Q: What does r2SCAN give for Eu$_{2}$Cu$_{3}$P$_{4}$ (P$\bar{4}$m2) (remark: the magnetic order is undecided)?
A: The net spin moment is 1.51 μB per atom.

In experiments on TmOF (phase not stated), the density is 8.93 g/cm³.
Task: estimate the r2SCAN result for rhombohedral TmOF.
Answer: theoretical density 9.13 g/cm^3 and energy above the lowest-energy combination of other phases 10 meV per atom